First-principles data

When ZrSe₅ (space group No. 63) (-2.4% axial strain along [001] at fixed cross-section) is calculated with rVV10, the energy relative to the unstrained cell is 3.742 meV/atom and the uniaxial stress, positive in tension is -1.891 GPa. When C₈H₂₀Br₂N₂ (space group No. 14) is calculated with r2SCAN+rVV10, the elastic constant (C11) is 28.3 GPa, the elastic constant (C12) is 10.7 GPa, the elastic constant (C13) is 15.4 GPa, the elastic constant (C22) is 35.4 GPa, the elastic constant (C23) is 9.6 GPa and the elastic constant (C33) is 25.9 GPa. We ran r2SCAN on TmNiGe (space group No. 62) and found that its plasma energy in r2SCAN is 3.75 eV, its resistivity at 300 K of a square wire 8 nm wide in r2SCAN is 35.7 μΩ cm, its phonon-limited resistivity at 77 K by Ziman's formula in r2SCAN is 6.05 μΩ cm, its Drude lifetime of the electrons at 300 K is 10.1 fs, its rise of the phonon-limited resistivity with temperature at 300 K in r2SCAN is 0.354 % per K and its ratio of the highest to the lowest resistivity by direction in r2SCAN is 1.88. We ran r2SCAN on RbAuH₄ (space group No. 15) and found that its elastic constant (C11) is 22.0 GPa, its elastic constant (C12) is 7.7 GPa, its elastic constant (C13) is 10.4 GPa, its elastic constant (C22) is 18.8 GPa, its elastic constant (C23) is 8.6 GPa and its elastic constant (C33) is 11.9 GPa. When Sc2Pd2Zn (space group Immm) is calculated with r2SCAN, the plasma frequency is 4.29 eV, the rms Fermi velocity is 4.51 ×10⁵ m/s, the resistivity times mean free path is 13.0 ×10⁻¹⁶ Ω m², the lowest plasma frequency is 2.75 eV, the highest plasma frequency is 5.79 eV and the resistivity times mean free path along best axis is 8.10 ×10⁻¹⁶ Ω m². We ran r2SCAN on Ba2PdPt4As3 (space group P-4m2) and found that its interband ε2 (3 eV) is 8.8 and its interband ε2 (5 eV) is 7.1. We ran HSE06 on RbCl₂ (space group No. 139) and found that its lowest optical phonon at the zone centre (negative if imaginary) is 28.95 cm⁻¹. When La₂YBi₃ (space group No. 71) is calculated with r2SCAN+rVV10, the colour CIELAB (L*) is 69, the colour CIELAB (a*) is 0.00, the colour CIELAB (b*) is -1 and the colour CIELAB (C*) is 1. When HoCrTeO6 (space group P-31c) is calculated with r2SCAN+U, the vibrational free energy (50 K) is 74 meV/atom, the vibrational free energy (100 K) is 72 meV/atom, the vibrational free energy (200 K) is 65 meV/atom, the vibrational free energy (298 K) is 50 meV/atom, the vibrational free energy (600 K) is -28 meV/atom and the vibrational free energy (1000 K) is -187 meV/atom. When RbNiUS3 (space group Cmcm) is calculated with r2SCAN, the magnetic moment is 0.17 μB per atom. We ran HSE06 on C₁₁H₁₇CoNO₇S₂ (space group No. 15) and found that its calculated least direct gap is 3.48 eV. We ran r2SCAN on tungsten dinitride (space group No. 227) and found that its powder d is 0.00 pm/V and its largest d with pump and harmonic polarised alike is 0.00 pm/V.